Simulation summary

Calculations on Zr₂Cu₂Ga₃ (Cmcm) with r²SCAN yield a volume of 16.3 Å³ per atom.
With r2SCAN with HSE06 band edges, we obtain for the point defect Oᵢ in NdMoO₄Br (P1̄) (remark: further charges may be stable) a zero phonon line (hole capture at charge -1) of 1.60 eV.